| Compound | Space group | System | Method | Remark | Result |
|---|---|---|---|---|---|
| Mn2AlGe | I4mm, no. 107 | +2% uniaxial deformation along [110] | LDA | - | ⟨vF⟩ 2.020 10⁵ m/s; strain energy per atom 4.155 meV per atom; σ (uniaxial, tension positive) 5.260 GPa |
| HfZr3 | Pmm2 | - | PBEsol | doubtful | ⟨vF⟩ 2.830 10⁵ m/s |